Cs3O3N (I4cm) by r²SCAN shifted to the HSE06 gap -> refractive index at 589 nm (across c) 1.58, refractive index at 589 nm (along c) 1.55
C4H14MgN2O10P2 (P21) by r²SCAN+rVV10 -> bulk over shear modulus 1.94, longitudinal sound speed 5.35 km/s, transverse sound speed 2.96 km/s, mean sound speed 3.30 km/s, Debye temperature 481 K, minimum lattice thermal conductivity 1.5 W/(m K)